DFT results

At the r2SCAN level, BiIn2O3F3 [P2/c, No. 13] shows a total magnetic moment of 0.00 μB per formula unit. According to r2SCAN, CdAl4Sb4S [R3m, No. 160] has a total magnetic moment of 0.00 μB per formula unit. At the r2SCAN level, CsAlS2 [C2/c, No. 15] shows a total magnetic moment of 0.00 μB per formula unit. According to r2SCAN+rVV10, Pb9TiO11 [P4, No. 75] has a total magnetic moment of 0.00 μB per formula unit.